{"formula": "C14H8CuF4N4O4", "sg": "P-1", "xc": "r2SCAN+rVV10", "hole mass 2° off [110] [m0]": 3.8, "mh* (11° from c*) [m0]": 46}
{"formula": "tetragonal Ti2CoIr9 intermetallic", "sg": "P4/mmm", "xc": "r2SCAN", "Ti 3d PDOS at EF (states/eV/Ti atom)": 0.27, "Co 3d PDOS at EF (states/eV/Co atom)": 0.54, "Ir 5d PDOS at EF (states/eV/Ir atom)": 0.68}
{"formula": "cubic cadmium aluminum selenide CdAl2Se4", "sg": "Fd-3m", "xc": "r2SCAN", "ηQ(Se)": 0.00}
{"formula": "monoclinic sodium mercury fluoride Na3HgF7", "sg": "Cm", "xc": "r2SCAN", "magnetic moment per atom [μ_B/atom]": 0.18}
{"formula": "Pm-3m VRh3(100) on P63mc GaN(11-20)", "xc": "r2SCAN+rVV10", "remark": "this method failed a lab check: work of separation", "ideal work of separation (W_sep) [J m-2]": 3.80}
{"formula": "tetragonal yttrium iron phosphide YFe2P2", "sg": "I4/mmm", "xc": "r2SCAN", "remark": "The state that began with all its spins parallel has lost its moments, and lies 7.1 meV per spin above this order in r2SCAN, which is far less than parallel spins do in the model. So its spins don't follow the model, and none of these values can be relied on", "T_ord (mean field) [K]": 676, "ΘCW [K]": -1210, "spin wave (SW) bandwidth WSW [meV]": 428}
{"formula": "zinc-blende GaAs", "case": "O–In complex (O_As–In_Ga)", "xc": "r2SCAN", "Eb for In_Ga^× + O_As^• → (In_Ga–O_As)^• (> 0 is attractive) [eV]": 0.34}
{"formula": "rhombohedral chromium titanium nitride CrTiN2", "sg": "R-3m", "xc": "r2SCAN+U", "shear modulus G [GPa]": 191, "elastic modulus (E) [GPa]": 464}